Calculated properties

rVV10 gives face-centered cubic Tc a volume of the conventional unit cell (4 atoms) of 59.50 Å³.